Computed values

According to r²SCAN+rVV10, Sn–Zn–In–O glass (15.1 at.% Sn, 14.3 at.% Zn, 10.4 at.% In and 60.2 at.% O) (remark: a learned potential made the glass) has a ⟨Z*⟩ of In of 3.34 e, a ⟨Z*⟩ of O of -2.10 e, a ⟨Z*⟩ of Sn of 4.01 e and a ⟨Z*⟩ of Zn of 2.19 e.